Computed values

According to r2SCAN+rVV10, Ba4RhCu in P2/m has a mean Bader charge (Ba) of 0.78 e, a mean Bader charge (Rh) of -1.81 e and a mean Bader charge (Cu) of -1.28 e.

At the r2SCAN+rVV10 level, orthorhombic K2LiBaBr5 in Cmc21, #36 shows a mean Bader charge (K) of 0.84 e, a mean Bader charge (Li) of 0.90 e, a mean Bader charge (Ba) of 1.57 e and a mean Bader charge (Br) of -0.83 e.

At the r2SCAN level, monoclinic Zn2Ga3Al4 in C2/m, #12 shows a mean Bader charge (Zn) of -0.21 e, a mean Bader charge (Ga) of -0.53 e and a mean Bader charge (Al) of 0.50 e.

According to r2SCAN+rVV10, monoclinic Na3Nd2ErTe6 in C2/m, #12 has a mean Bader charge (Na) of 0.86 e, a mean Bader charge (Nd) of 1.77 e, a mean Bader charge (Er) of 1.81 e and a mean Bader charge (Te) of -1.32 e.

At the r2SCAN level, cubic MgZrIrPt in F-43m, #216 shows a mean Bader charge (Mg) of 1.62 e, a mean Bader charge (Zr) of 1.83 e, a mean Bader charge (Ir) of -1.78 e and a mean Bader charge (Pt) of -1.66 e.

At the r2SCAN level, tetragonal Ir3Ga2Al in P4/mmm, #123 shows a mean Bader charge (Ir) of -1.35 e, a mean Bader charge (Ga) of 0.88 e and a mean Bader charge (Al) of 2.28 e.

According to r2SCAN, Ta3MoFe2 in P4/mmm has a mean Bader charge (Ta) of 0.74 e, a mean Bader charge (Mo) of -0.63 e and a mean Bader charge (Fe) of -0.79 e.

According to r2SCAN, hexagonal RaTl3 in P63/mmc, #194 has a mean Bader charge (Ra) of 1.27 e and a mean Bader charge (Tl) of -0.42 e.

According to r2SCAN, tetragonal La2Ni4CuGe3 in P-4m2, #115 has a mean Bader charge (La) of 1.55 e, a mean Bader charge (Ni) of -0.40 e, a mean Bader charge (Cu) of -0.19 e and a mean Bader charge (Ge) of -0.43 e.

At the r2SCAN+U level, LiV2O4 in R-3m shows a mean Bader charge (Li) of 0.90 e, a mean Bader charge (V) of 2.07 e and a mean Bader charge (O) of -1.26 e.

According to r2SCAN+rVV10, monoclinic RbLiGaI3 in P21/m, #11 has a mean Bader charge (Rb) of 0.83 e, a mean Bader charge (Li) of 0.89 e, a mean Bader charge (Ga) of 0.55 e and a mean Bader charge (I) of -0.76 e.

According to r2SCAN+rVV10, monoclinic C16H12I2N4 in P21/c, #14 has a mean Bader charge (C) of 0.14 e, a mean Bader charge (H) of 0.08 e, a mean Bader charge (N) of -0.89 e and a mean Bader charge (I) of 0.18 e.